Simulation summary

formula; space group; system; method; remark; magnetic moment [μB per atom]
In2CrPuO8; Cmmm, No. 65; -; r2SCAN; -; 0.33
TaNi4B2; Cmmm, No. 65; -; r2SCAN; -; 0.09
Hg3NpSe2Cl6; C2/m, No. 12; -; r2SCAN+rVV10; -; 0.25
VSe2; P-3m1; spins alternating (0001) planes; vdW-DF-C09; doubtful; 0.00
niobium ditelluride; R-3c, No. 167; -; rev-vdW-DF2; -; 0.00
SrAl12; I4/mmm, No. 139; -; r2SCAN; -; 0.00
RbHf4S8; R-3m; -; r2SCAN+rVV10; -; 0.00
Ni2FeRuO6; R3, No. 146; -; r2SCAN+U; -; 0.40